First-principles data

Q: What does r²SCAN give for Ag2NiGaF7 in Imma?
A: The net moment is 0.00 μB/formula unit.

Q: What does DFT-LDA give for monoclinic Cs4IrS4 in C2/m, no. 12 (remark: not the ground state; doubtful: the smearing may have much effect on the result)?
A: The net moment is 2.20 μB/formula unit.

Q: What does r²SCAN give for MgAl2TiO6 in P1?
A: The net moment is 0.00 μB/formula unit.

Task: estimate the r2SCAN+U result for CoAl2F9 in C2/m.
Answer: net moment 0.00 μB/formula unit

Task: estimate the PBE+D3 result for perovskite europium manganite.
Answer: net moment 3.1 μB/formula unit

Q: What does GGA-PBE give for trigonal Y2Hf4W9Re3 in P-3m1, no. 164?
A: The net moment is 0.00 μB/formula unit.

Task: estimate the r²SCAN result for hexagonal LaTl2 in P6/mmm, no. 191.
Answer: net moment 0.00 μB/formula unit

Task: estimate the LMBJ result for rhombohedral bismuth ferrite in R3c, no. 161.
Answer: net moment 0.00 μB/formula unit

Q: What does r2SCAN+rVV10 give for tetragonal PbSn2O6 in P4_2/mnm, no. 136?
A: The net moment is 0.00 μB/formula unit.

Task: estimate the r²SCAN result for Mg4Co4MnAl4Ge3O24 in R-3.
Answer: net moment 0.00 μB/formula unit

Task: estimate the r²SCAN result for tetragonal GaNbWO6 in P4/nmm, no. 129.
Answer: net moment 0.00 μB/formula unit

Q: What does r²SCAN give for trigonal NiSi35C36 in P3m1, no. 156 (remark: the magnetic order is undecided)?
A: The net moment is 2.00 μB/formula unit.

Task: estimate the r²SCAN result for triclinic Y16MgRu15O48 in P-1, no. 2 (remark: the magnetic order is undecided).
Answer: net moment 16.0 μB/formula unit

Q: What does r2SCAN+rVV10 give for tetragonal Sr2BiF in P4/mmm, no. 123?
A: The net moment is 0.00 μB/formula unit.

Task: estimate the r2SCAN+rVV10 result for KOH in Cmc21.
Answer: net moment 0.00 μB/formula unit

Q: What does r2SCAN+D4 give for Ta2Te3 in C2/m?
A: The net moment is 0.00 μB/formula unit.